Compound & Space group & Functional & Largest spin polarisation along any direction of a current that phonons alone scatter [%] & Size of the mean spin polarisation of a current that phonons alone scatter [%] & Phonon-limited resistivity at 300 K along the best direction [μΩ cm] \\
\hline
FeIr3 & Pm-3m & DFT-PBEsol & 0.00 & 0.00 & 18.20 \\